Compound	Symmetry	Case	Functional	Remark	Result
hexagonal gadolinium indate	-	-	PBEsol	-	ω<sub>LO</sub>,max 614 cm^-1
rhombohedral TiS<sub>2</sub> (titanium disulfide)	R-3m	hole transport	r2SCAN + spin-orbit coupling	The undoped crystal's own electrons and holes change the coefficient by 10 μV/K or more up to 10¹⁹ per cm³ at 300 K, up to 10²⁰ at 600 K and up to 10²⁰ at 900 K, and the second set's often at heavier doping and lower temperature too. Those values hang on the gap, and on giving electrons and holes the same relaxation time. r2SCAN usually makes a gap too narrow. HSE06 gives these bands a gap of 0.61 eV	maximum S²σ/τ at 300 K 10 ×10¹⁰ W/(m K² s); maximum S²σ/τ at 600 K 27 ×10¹⁰ W/(m K² s); maximum S²σ/τ at 900 K 49 ×10¹⁰ W/(m K² s)
Zr3Co2RuGa3	P-62m	-	r²SCAN	-	ρλ product along the least favorable axis 27.8 ×10⁻¹⁶ Ω m²
Th4NpS10	I4/m	-	r²SCAN	-	DOS effective mass m<sub>d</sub>* of the conduction band 17 m0; effective DOS N<sub>c</sub> (T = 300 K) 1.8e+21 cm^-3; CB1–CB2 separation within the CBM spin channel 0.00 eV; valence-band hole effective mass 1.9 m0; DOS effective mass m*<sub>DOS</sub> (holes) 6.3 m0; effective density of states for holes at T = 300 K 4e+20 cm^-3